With r²SCAN, we obtain for Ho$_{2}$Ni$_{2}$Pb (Cmmm, orthorhombic) an EPC constant λ of 0.40, a share of the total EPC constant due to the three lowest-frequency phonon branches of 37 %, a superconducting T$_{c}$ without 4f moments of 0.19 K, a superconducting transition temperature from an anisotropic calculation without 4f moments of 0.24 K, a critical temperature T$_{c}$ from McMillan's formula with 4f magnetism ignored of 0.23 K and a superconducting T$_{c}$^AD with 4f magnetism ignored of 0.23 K.
With r2SCAN+U, we obtain for the (010) surface of Na3Fe(CO3)(PO4) (P21/m) (ending in half a plane of Na over O, from the bulk band edges) a surface ionisation energy of 3.74 eV.
With r²SCAN, we obtain for Ti3MoRh (I4mm) a D$_{calc}$ of 7.35 g/cm³, a ΔE vs. competing phases of 35 meV/atom, a cohesive energy per atom of 5.44 eV per atom and a DOS at the Fermi level of 1.07 per eV per atom.
Calculations on zircon-type ScAsO4 (I41/amd) with r2SCAN+rVV10 yield a largest longitudinal-mode acousto-optic figure of merit of 0.81 10⁻¹⁵ s³/kg, a maximum Brillouin figure of merit n⁷p²/(ρv) of 73.0 10⁻⁹ m² s/kg, a pressure dependence of the mean index of refraction d⟨n⟩/dP of -0.13 10⁻³ per GPa and a stress-optical constant C$_{max}$ of 9.20 per TPa.
Calculations on Fe$_{3}$Pt$_{13}$ (Amm2, orthorhombic) with r²SCAN yield a magnetization M of 0.95 μB per atom.
Calculations on NiPt$_{5}$Te$_{12}$ (C2/m, monoclinic) with r2SCAN+rVV10 yield a heat of formation of -0.38 eV per atom.
With r²SCAN, we obtain for B2 YbZn (Pm$\bar{3}$m, cubic) an EPC constant λ of 0.15, a share of the total EPC constant due to the three lowest-frequency phonon branches of 50 %, a superconducting T$_{c}$ of 0.00 K, a superconducting critical temperature T$_{c}$ (anisotropic calculation) of 0.00 K, an electronic heat capacity coefficient renormalised by electron-phonon coupling of 4.6 mJ/(K² mol of formula units) and a N(E$_{F}$) for both spins of 0.84 per eV per atom.
Calculations on Cu$_{3}$NiS$_{5}$ (Cmcm, orthorhombic) with r2SCAN+rVV10 yield a volume of 16.5 A^3/atom.
Calculations on ScCu$_{4}$Ga (F$\bar{4}$3m, cubic) with LDA yield a heat of formation of -0.29 eV per atom.
With PET-MAD-S 1.6 (machine-learned potential), we obtain for LaPt4Ag (P-6m2) (remark: without LO-TO splitting) a highest optical phonon frequency at Γ of 223 cm^-1.
With r²SCAN, we obtain for NiPd$_{3}$Si$_{4}$ (P2$_{1}$/m, monoclinic) a volume of 14.1 A^3/atom.
Calculations on Sb$_{48}$Se$_{52}$ glass (at.%) with r²SCAN (remark: a learned potential made the glass) yield an ε$_{s}$ of 28.3.
With PET-OMAD-S (machine-learned potential), we obtain for MgY$_{3}$N (Pm$\bar{3}$m, cubic) a heat of formation of -0.83 eV per atom.
Calculations on Ir4Co (I4/m) with r²SCAN yield a volume of 13.7 A^3/atom.
Calculations on La3MgAl8 (R3m) with r²SCAN yield an average La Bader charge of 1.07 e, an average Mg Bader charge of 1.45 e and an average Al Bader charge of -0.58 e.
Calculations on V$_{6}$NiAs (Pm$\bar{3}$, cubic) with r²SCAN yield an average Bader volume per V atom of 11.5 Å3, an average Bader volume per Ni atom of 15.7 Å3 and an average Bader volume per As atom of 18.5 Å3.